Within r2SCAN, monoclinic V2ULi2S6 (C2/m) is found to have an abs(C_Q) for V of 4.14 MHz and a highest V NQR frequency of 0.830 MHz.
Within r2SCAN, LaMnAl11 (C2/m) is found to have an abs(C_Q) for Mn of 5.59 MHz and a highest Mn NQR frequency of 1.67 MHz.
Within r2SCAN, tetragonal Co2ScGe2 (I4/mmm) is found to have an abs(C_Q) for Co of 15.0 MHz, a highest Co NQR frequency of 3.22 MHz, an electric field gradient (EFG) V_zz at germanium nuclei of 4.92 ×10²¹ V/m², an asymmetry parameter η of the Ge EFG tensor of 0.00, an abs(C_Q) for Ge of 23.3 MHz and a highest Ge NQR frequency of 3.88 MHz.
Within r2SCAN, rhombohedral CuIrCo2Sc4 (R-3m) is found to have an abs(C_Q) for Cu of 4.26 MHz and a highest Cu NQR frequency of 2.16 MHz.
orthorhombic GaMnBiO5 (Pbam) was studied in r²SCAN+U, where its abs(C_Q) for Mn equals 24.6 MHz, its highest Mn NQR frequency equals 6.98 MHz, its electric field gradient (EFG) V_zz at gallium nuclei equals 6.77 ×10²¹ V/m², its asymmetry parameter η of the Ga EFG tensor equals 0.19, its abs(C_Q) for Ga equals 28.0 MHz and its highest Ga NQR frequency equals 14.1 MHz.
Within r2SCAN, monoclinic InGeF7 (P21) is found to have an abs(C_Q) for Ge of 27.2 MHz and a highest Ge NQR frequency of 4.52 MHz.
Within r2SCAN, rhombohedral GaIn12Mg6 (R-3) is found to have an abs(C_Q) for Ga of 24.8 MHz and a highest Ga NQR frequency of 12.4 MHz.
Within r²SCAN+U+rVV10, orthorhombic VRb2I5Br (Fmm2) is found to have an abs(C_Q) for V of 8.31 MHz, a highest V NQR frequency of 1.76 MHz, an electric field gradient (EFG) V_zz at bromine nuclei of 17.1 ×10²¹ V/m², an asymmetry parameter η of the Br EFG tensor of 0.27, an abs(C_Q) for Br of 128 MHz and a highest Br NQR frequency of 64.8 MHz.
Within r2SCAN, Pd4CuIn (C2/m) is found to have an abs(C_Q) for In of 64.2 MHz and a highest In NQR frequency of 10.4 MHz.
trigonal Gd3N2S (P-3m1) was studied in r2SCAN, where its abs(C_Q) for S equals 2.97 MHz and its highest S NQR frequency equals 1.49 MHz.
Within r2SCAN, monoclinic Cr2GaNa3Se6 (C2/m) is found to have an abs(C_Q) for Cr of 2.39 MHz and a highest Cr NQR frequency of 1.20 MHz.
Within r2SCAN, tetragonal InZnLa6 (I4/mmm) is found to have an abs(C_Q) for In of 56.7 MHz and a highest In NQR frequency of 9.44 MHz.
hexagonal Al3Sr (P63/mmc) was studied in r2SCAN, where its abs(C_Q) for Al equals 1.25 MHz and its highest Al NQR frequency equals 0.340 MHz.
cubic scandium chromite (ScCrO3) (P213) was studied in r²SCAN+U, where its abs(C_Q) for Cr equals 2.90 MHz, its highest Cr NQR frequency equals 1.45 MHz, its electric field gradient (EFG) V_zz at oxygen nuclei equals 4.58 ×10²¹ V/m², its asymmetry parameter η of the O EFG tensor equals 0.34, its abs(C_Q) for O equals 2.84 MHz and its highest O NQR frequency equals 0.833 MHz.
monoclinic RbH2PO3Se (Cm) was studied in r2SCAN, where its abs(C_Q) for H equals 0.170 MHz, its highest H NQR frequency equals 0.132 MHz, its electric field gradient (EFG) V_zz at phosphorus nuclei equals -3.93 ×10²¹ V/m², its asymmetry parameter η of the P EFG tensor equals 0.47, its electric field gradient (EFG) V_zz at selenium nuclei equals 46.0 ×10²¹ V/m² and its asymmetry parameter η of the Se EFG tensor equals 0.02.
Within r2SCAN, orthorhombic In2Cu3Ba (Cmcm) is found to have an abs(C_Q) for In of 70.4 MHz and a highest In NQR frequency of 11.6 MHz.
hexagonal Al3PdMg3Si2 (P-62m) was studied in r2SCAN, where its abs(C_Q) for Pd equals 88.5 MHz, its highest Pd NQR frequency equals 26.5 MHz, its electric field gradient (EFG) V_zz at aluminum nuclei equals 0.76 ×10²¹ V/m², its asymmetry parameter η of the Al EFG tensor equals 0.29, its abs(C_Q) for Al equals 2.68 MHz and its highest Al NQR frequency equals 0.791 MHz.
Within r2SCAN, orthorhombic RaSbO2Cl (Cmcm) is found to have an abs(C_Q) for Cl of 1.25 MHz and a highest Cl NQR frequency of 0.639 MHz.
Mg2MnVO6 (P1) was studied in r²SCAN+U, where its abs(C_Q) for V equals 8.29 MHz and its highest V NQR frequency equals 1.77 MHz.
Within r²SCAN+rVV10, CuMnP2Se6 (C2) is found to have an abs(C_Q) for Mn of 8.90 MHz, a highest Mn NQR frequency of 2.57 MHz, an electric field gradient (EFG) V_zz at phosphorus nuclei of -0.68 ×10²¹ V/m² and an asymmetry parameter η of the P EFG tensor of 0.46.
Ba2NdMoO6 (C2/m) was studied in r²SCAN+U, where its abs(C_Q) for Mo equals 3.77 MHz and its highest Mo NQR frequency equals 1.12 MHz.
Within r²SCAN+U+rVV10, CdI2-type titanium dichloride (P-3m1) is found to have an abs(C_Q) for Cl of 1.77 MHz and a highest Cl NQR frequency of 0.941 MHz.
monoclinic Ca4Mg[B4O6(OH)6](CO3)2 (C2/m) was studied in r²SCAN+rVV10, where its abs(C_Q) for Mg equals 10.4 MHz, its highest Mg NQR frequency equals 2.82 MHz, its electric field gradient (EFG) V_zz at carbon nuclei equals 3.25 ×10²¹ V/m² and its asymmetry parameter η of the C EFG tensor equals 0.10.
Sc2Co2In (Immm) was studied in r2SCAN, where its abs(C_Q) for Co equals 13.3 MHz, its highest Co NQR frequency equals 2.85 MHz, its electric field gradient (EFG) V_zz at indium nuclei equals 19.1 ×10²¹ V/m², its asymmetry parameter η of the In EFG tensor equals 0.62, its abs(C_Q) for In equals 356 MHz and its highest In NQR frequency equals 57.4 MHz.
orthorhombic SbAsS3 (Pnma) was studied in r²SCAN+rVV10, where its abs(C_Q) for As equals 103 MHz and its highest As NQR frequency equals 51.6 MHz.
monoclinic NpNaRbCl5 (C2/c) was studied in r²SCAN+U, where its abs(C_Q) for Na equals 1.46 MHz and its highest Na NQR frequency equals 0.728 MHz.
Within r²SCAN+rVV10, trigonal Pb2RaBr6 (P-31m) is found to have an abs(C_Q) for Br of 91.4 MHz and a highest Br NQR frequency of 45.9 MHz.
Sc2Co2Ni15 (R-3m) was studied in r2SCAN, where its abs(C_Q) for Co equals 6.38 MHz and its highest Co NQR frequency equals 1.37 MHz.
tetragonal VMg6CaO8 (P4/mmm) was studied in r²SCAN+U, where its abs(C_Q) for V equals 0.280 MHz and its highest V NQR frequency equals 0.060 MHz.
rhombohedral FeBaLi3N3 (R-3) was studied in r2SCAN, where its abs(C_Q) for Ba equals 85.7 MHz, its highest Ba NQR frequency equals 42.8 MHz, its electric field gradient (EFG) V_zz at iron nuclei equals -8.53 ×10²¹ V/m², its asymmetry parameter η of the Fe EFG tensor equals 0.00, its electric field gradient (EFG) V_zz at nitrogen nuclei equals -1.67 ×10²¹ V/m² and its asymmetry parameter η of the N EFG tensor equals 0.20.
Within r2SCAN, LiLaBiH (P4/nmm) is found to have an abs(C_Q) for La of 33.9 MHz, a highest La NQR frequency of 7.25 MHz, an electric field gradient (EFG) V_zz at bismuth nuclei of 12.6 ×10²¹ V/m², an asymmetry parameter η of the Bi EFG tensor of 0.00, an abs(C_Q) for Bi of 128 MHz and a highest Bi NQR frequency of 21.4 MHz.
tetragonal Zr2ScAs2 (P4/mbm) was studied in r2SCAN, where its abs(C_Q) for Zr equals 26.7 MHz, its highest Zr NQR frequency equals 8.00 MHz, its electric field gradient (EFG) V_zz at arsenic nuclei equals 2.43 ×10²¹ V/m², its asymmetry parameter η of the As EFG tensor equals 0.91, its abs(C_Q) for As equals 18.3 MHz and its highest As NQR frequency equals 10.3 MHz.